BiScS2 [P2/c] by r2SCAN+rVV10 => unscreened plasma energy of free electrons 4.19 eV, least unscreened plasma energy over polarisations 0.79 eV, lowest plasmon 7.40 eV, sunlight absorbed by an opaque piece 55 %, daylight through a 10 nm film 38 %, width of hyperbolic range 1.16 eV
monoclinic CoInTiS3 [P2_1/m, No. 11], (001) facet, outermost layer S, subsurface TiS by r²SCAN => outer atoms move out from slab middle (S) 0.18 Å